Simulation summary

## LuLiOS (space group P4/nmm, #129)
GGA-PBEsol results
minimum optical phonon frequency ω_min at the Γ point (imaginary modes negative): 56.93 cm⁻¹
ε∞ (isotropic average): 5.382
directionally averaged lattice thermal conductivity κL at 300 K: 7.777 W/mK
lattice thermal conductivity κ⊥ (normal to c) at 300 K: 10.24 W/mK
phonon thermal conductivity along the c-axis at 300 K: 2.860 W/mK
average lattice thermal conductivity of the isotopically pure crystal at 300 K: 7.975 W/mK